formula  symmetry  method  cell volume [Å³]  number of formula units Z  volume per atom [Å³]
Zn2AuSrGe  #42  GGA-PBEsol  400.3  4  20.01